Sc$_3$GaN (scandium gallium nitride) [Pm$\bar{3}$m, No. 221] / r2SCAN / strongest Raman line efficiency 0 ×10⁻⁹ per cm per sr / total Raman efficiency 0 ×10⁻⁹ per cm per sr